Formula & Space group & Theory & Unit cell volume [Å³] & Number of formula units Z & Volume per atom [Å³] \\
\hline
cubic TiBr4 & Pa-3 & DFT (r2SCAN) & 1554 & 8 & 38.86 \\